Simulation summary

According to r2SCAN+rVV10 with HSE06 band edges, Li_Cd in CdSnAsP (space group I2_12_12_1) (at the chemical potential limit most favorable to the defect) has a formation energy for E_F in the middle of the band gap of 0.59 eV.
According to hybrid DFT (HSE06), F_O in CdPtGeO5 (space group C2/c) (4e (0, 0.09, 0.25)) has a (+/0) level relative to the valence band maximum of 1.75 eV, a donor ionization energy (+/0) of 0.61 eV, an acceptor ionization energy (0/-) of 1.79 eV and a (0/-) level's depth below the conduction band minimum of 0.57 eV.
At the DFT-LDA level, In2SnTe (space group I-42d) shows a mean atomic volume of 34.7 Å³ per atom.
According to SevenNet-l3i5 (machine-learned potential), Pt3O8 (space group R-3) has a G_H of 71.03 GPa, a VRH Young's modulus of 186.8 GPa, a C11 of 262.4 GPa, a C12 of 137.6 GPa, a C13 of 113.3 GPa and a C33 of 262.0 GPa.
At the r2SCAN+rVV10 level, Cs2Er2NpS6 (space group C2/m) shows an average Bader volume of Cs of 37.1 Å^3, an average Bader volume of Er of 14.9 Å^3, an average Bader volume of Np of 19.0 Å^3 and an average Bader volume of S of 32.6 Å^3.
At the r2SCAN+rVV10 level, LaFeP (space group P4/nmm) shows a mean Bader charge on lanthanum atoms of 1.12 e, a mean Bader charge on iron atoms of 0.12 e and a mean Bader charge on phosphorus atoms of -1.24 e.
At the hybrid DFT (HSE06) level, LiB6C (space group Amm2) shows a calculated minimum direct band gap of 2.34 eV.
According to HSE06 + SOC, hole transport in Ca3Al2O6 (space group I4/mmm) has a Seebeck coefficient (1e+18 cm⁻³ doping, 300 K) of 546 μV/K, a Seebeck coefficient (1e+19 cm⁻³ doping, 300 K) of 348 μV/K, a Seebeck coefficient (1e+20 cm⁻³ doping, 300 K) of 152 μV/K and a Seebeck coefficient (1e+21 cm⁻³ doping, 300 K) of 44 μV/K.